Calculated properties

formula, symmetry, case, theory, remark, result
NaAuZn₂Sn, #107, -, DFT-LDA, -, density of electronic states g(E) within roughly 0.2 eV on either side of the Fermi level 0.439 states/eV per atom
K₂Na₂Sb₂F₁₀·3H₂O, #63, -, r²SCAN, -, energy above the ground-state hull 0.0 meV per atom; energy of cohesion 3.78 eV/atom; theoretical density 3.22 g/cm^3; formation energy per atom including spin-orbit coupling -2.169 eV/atom
YMnSi₂, #63, -, r2SCAN + SOC, -, anisotropy constant K 0.76 MJ/m³; magnetocrystalline anisotropy energy 0.32 meV per magnetic atom
Ca₄Pt₃Ag, #166, -, r²SCAN, -, platinum 5d occupation number per atom 9.5; E_F-referenced center of mass of the occupied Pt 5d partial DOS -2.78 eV; silver 4d occupation number per atom 9.9; E_F-referenced center of mass of the occupied Ag 4d partial DOS -5.20 eV
Sn₃As₂Te₆, #166, -, HSE, -, theoretical direct gap E_g^dir 0.18 eV; theoretical band gap in the presence of spin-orbit coupling 0.00 eV
In₂Ga₃P₃Te₂Se, #25, -, GGA-PBEsol, -, E_f -0.32 eV/atom
Ta₂RuSi₂, #127, -, r²SCAN, -, absorption cross section per unit volume of a small sphere in water from 400 to 700 nm 7.6 μm²/μm³; absorption cross section per unit volume of a small sphere in water from 700 to 1350 nm 3.3 μm²/μm³
Hg2GeSe, Pmn21, -, r2SCAN+rVV10, -, E_f -0.09 eV/atom
Tl₂TiI₂Br₄, #139, -, r2SCAN+rVV10, -, V_zz(I) 21.1 ×10²¹ V/m²; EFG asymmetry parameter η at the I site 0.00; magnitude of e²qQ/h at the I site 351 MHz; highest pure quadrupole resonance frequency of iodine 105 MHz; V_zz(Br) 14.0 ×10²¹ V/m²; EFG asymmetry parameter η at the Br site 0.44
glassy Al₀.₇₇Hf₀.₁₇Sr₀.₀₆O₁.₄N₀.₁₁, -, -, r2SCAN+rVV10, a learned potential made the glass, minimum thermal conductivity at 300 K (Cahill-Pohl model) 1.2 W m-1 K-1; high-temperature amorphous limit of thermal conductivity (Cahill–Pohl) 1.5 W m-1 K-1; P-wave velocity V_P 6.46 km s⁻¹; shear wave speed 3.52 km s⁻¹
MgZr₂Mn, #123, -, r²SCAN, -, local magnetic moment on Zr -0.50 μB; local magnetic moment on Mn 3.68 μB
Y₆Si₂BiTe₃, #12, -, r2SCAN+rVV10, "metallic, and in good metals electrons carry most of the heat", "Pugh's ratio B/G 1.55; speed of sound (longitudinal) 4.58 km s⁻¹; transverse sound velocity 2.70 km s⁻¹; average sound velocity 2.99 km s⁻¹; Θ_D 292 K; κ_L,min 0.60 W m-1 K-1"
elpasolite Cs₂NaBiF₆, #225, holes, HSE06 + SOC, "The holes are so heavy that they may hop rather than move in bands, which the calculation assumes", peak relaxation-time-normalized power factor at 300 K 18 ×10¹⁰ W/(m K² s); peak relaxation-time-normalized power factor at 600 K 20 ×10¹⁰ W/(m K² s); peak relaxation-time-normalized power factor at 900 K 19 ×10¹⁰ W/(m K² s)
"glassy ZrO₂–Y₂O₃ (81.7 mol% ZrO₂, 18.3 mol% Y₂O₃)", -, -, r2SCAN+rVV10, a learned potential made the glass, mean Z*_O -2.54 e; mean Z*_Y 3.92 e; mean Z*_Zr 5.02 e
SnO₂(100) on CuBr(110), -, -, r2SCAN+rVV10, -, work of separation (WoS) 0.48 J m⁻²; closest atomic contact across the interface 1.93 Å; dipole-induced potential shift at the interface 1.03 eV
monoclinic HfO2, P21/c, C on O's site next to Y on Hf's site, HSE, C_O–Y_Hf(+5) has rearranged away from the named sites; C_O–Y_Hf(+5) may not be converged; the host may rearrange around C_O(+6); C_O(+6) may not be converged; the host may rearrange around Y_Hf(+1), association energy (> 0 is attractive) for Fermi level at the host's own trapped hole's level 1.05 eV